First-principles data

Q: What does TASK give for defect chalcopyrite CdGa2Se4 in I-4?
A: The calculated offset of the lowest direct gap above the band gap from the TASK meta-GGA is 0.00 eV.

Task: estimate the PBEsol+DMFT result for K₃NbSe₂Te₂ in Fmm2, no. 42.
Answer: max. long-lived d moment (PM state) 0.011 μ_B and largest equal-time local magnetic moment of any d shell 1.681 μ_B